{"compound": "triclinic KCe(SO4)2", "space_group": "P-1", "method": "r2SCAN+U", "total spin moment [μB per formula unit]": 1.00}
{"compound": "Ti2GeO6", "space_group": "Ibam", "method": "DFT-HSE06", "total spin moment [μB per formula unit]": 0.00}
{"compound": "cubic NiSbAs", "space_group": "P2_13", "method": "DFT-r2SCAN", "net magnetic moment [μB per formula unit]": 0.00}
{"compound": "orthorhombic TiVO4", "space_group": "Cmmm", "method": "SCAN", "magnetic moment [μB/formula unit]": 1.00}